| formula | space group | case | method | result |
|---|---|---|---|---|
| MgHfNi4 | F-43m | -2.4% biaxial strain in the (001) plane | PET-MAD-S 1.6 (machine-learned potential) | energy relative to the unstrained cell 12.62 meV/atom; mean in-plane stress, positive in tension -6.808 GPa |
| SnCd₄Se₅ | #82 | +2% (001) biaxial strain | LDA | energy relative to the unstrained cell 2.188 meV/atom; mean in-plane stress, positive in tension 0.587 GPa |
| Cu2CdGeSeTe3 | Cm | -0.75% biaxial strain in the (001) plane | MACE-MPA-0 (machine-learned potential) | energy relative to the unstrained cell 0.506 meV/atom; mean in-plane stress, positive in tension -0.380 GPa |
| B1 sodium chloride | - | (110) plane strained biaxially by +2.4%, remaining dimensions unchanged | PBEsol | energy relative to the unstrained cell 4.502 meV/atom; mean in-plane stress, positive in tension 1.296 GPa |
| AgZnNbO₄ | #82 | -0.75% (001) biaxial strain | r²SCAN | energy relative to the unstrained cell 0.240 meV/atom; mean in-plane stress, positive in tension -0.226 GPa |
| wurtzite BAs | P63mc | +1% biaxial strain in the (10-10) plane, other dimensions held | BEEF-vdW | energy relative to the unstrained cell 2.955 meV/atom; mean in-plane stress, positive in tension 3.358 GPa |
| TiSn₃S₃Se₅ | #156 | +1.6% [11̄00] uniaxial strain, lateral dimensions fixed | optPBE-vdW | energy relative to the unstrained cell 1.667 meV/atom; uniaxial stress, positive in tension 1.475 GPa |
| Li₄Cl₃Br | #221 | +1.2% (001) biaxial strain | PET-OMat-S (machine-learned potential) | energy relative to the unstrained cell 0.788 meV/atom; mean in-plane stress, positive in tension 0.561 GPa |